Q: What does r2SCAN with HSE06 band edges give for a F dopant on an O site (F_O) in CaGa₂O₄ (calcium gallate) (P2₁/c, #14) (site 4e at 0.03 0.53 0.82, in the growth that favours it most)?
A: The formation energy with the Fermi level at midgap is 0.06 eV.

Q: What does DFT-r2SCAN give for Ca₂Zn₃AlGe₄ (P4̄m2, #115)?
A: The volume-normalized absorption cross section of a small nanosphere in water (400–700 nm) is 10 μm²/μm³ and the volume-normalized absorption cross section of a small nanosphere in water (700–1350 nm) is 5.9 μm²/μm³.